formula	space group	system	method	remark	result
SrSiP₂O₈	C2/m, No. 12	-	r²SCAN	-	shear modulus 69.0 GPa; modulus of elasticity 167 GPa; Poisson's ratio σ 0.21; density ρ 3.62 g/cc; K 83.0 GPa; universal anisotropy index A^U 0.84
TaNiRuZn	I-4m2	-	r²SCAN	-	interband ε_2 at 0.5 eV 34; interband ε_2 at 0.75 eV 25; interband ε_2 at 1 eV 22; interband ε_2 at 1.25 eV 22; interband ε_2 at 1.5 eV 23; interband ε_2 at 2 eV 27
Rb2Cd(CO3)2	R-3m	-	r²SCAN	-	⟨V_Bader⟩(Rb) 22.9 Å^3; ⟨V_Bader⟩(Cd) 14.3 Å^3; ⟨V_Bader⟩(C) 3.4 Å^3; ⟨V_Bader⟩(O) 15.0 Å^3
Ga₃AgSc₂	Pmm2, No. 25	-	GGA-PBEsol	-	bulk modulus 94 GPa
V₃ZnTl₂F₁₂	C2/m, No. 12	-	r2SCAN+U	-	μ_0M 0.29 T; spin polarisation P(E_F) 100 %
PdScP	Pnma, No. 62	-	r²SCAN	-	solar absorptance at zero transmittance 52 %; luminous transmittance of a 10 nm thick film 20 %; spectral width of the indefinite-permittivity range 0.00 eV; ⟨ε_2^inter⟩ (800–2500 nm) 14
BaCaP4O12	P21/c	-	r²SCAN	-	single-crystal elastic constant C46 9.3 GPa
Sm₃SbO₃	C2/m, No. 12	at T = 300 K	r²SCAN	-	κ_ph ∥ a 2.3 W m-1 K-1; b-direction phonon thermal conductivity k_ph 3.8 W m-1 K-1; lattice part of the thermal conductivity along c 2.0 W m-1 K-1
MgHf2Ni2	-	(100) film, about 7 Å thick (on the ordered crystal's own axes)	HISS	-	electronic DOS in a window of about ±0.2 eV centered on the Fermi energy 0.478 states/eV per atom
V2CrSi	Ama2	-	r²SCAN	-	bulk modulus 228 GPa
NpBaCs₂Se₄	P2/m, No. 10	-	r2SCAN+rVV10	-	unsigned on-site spin magnetic moment (Np, w/ SOC) 2.92 μB; total m_s (with SOC) 2.88 μB per formula unit
SnCu₆O₈	Fm3̄m, No. 225	-	r²SCAN	without LO-TO splitting	maximum zone-center phonon frequency (no LO-TO splitting) 596 cm^-1